First-principles data

[r2SCAN meta-GGA] ScMg2Au (P4mm): ωp = 4.75 eV, root-mean-square Fermi velocity = 6.62 ×10⁵ m/s, product of resistivity and mean free path = 14.8 ×10⁻¹⁶ Ω m², ωp,min = 4.72 eV, maximum Drude plasma frequency = 4.80 eV, resistivity scaling figure of merit ρλ for the best axis = 14.1 ×10⁻¹⁶ Ω m²
[r2SCAN meta-GGA] Y2Zn3Al intermetallic (Imm2, #44): ωp = 4.73 eV, root-mean-square Fermi velocity = 4.97 ×10⁵ m/s, product of resistivity and mean free path = 11.6 ×10⁻¹⁶ Ω m², ωp,min = 4.15 eV, maximum Drude plasma frequency = 5.47 eV, resistivity scaling figure of merit ρλ for the best axis = 8.58 ×10⁻¹⁶ Ω m²
[r2SCAN+rVV10] BiGe4Te5 (Immm, #71): ωp = 4.21 eV, root-mean-square Fermi velocity = 7.21 ×10⁵ m/s, product of resistivity and mean free path = 22.8 ×10⁻¹⁶ Ω m², ωp,min = 3.87 eV, maximum Drude plasma frequency = 4.78 eV, resistivity scaling figure of merit ρλ for the best axis = 19.6 ×10⁻¹⁶ Ω m²
[r2SCAN meta-GGA] Rh2In5 intermetallic (C2/m, #12): ωp = 4.01 eV, root-mean-square Fermi velocity = 6.70 ×10⁵ m/s, product of resistivity and mean free path = 22.4 ×10⁻¹⁶ Ω m², ωp,min = 3.05 eV, maximum Drude plasma frequency = 4.92 eV, resistivity scaling figure of merit ρλ for the best axis = 17.1 ×10⁻¹⁶ Ω m²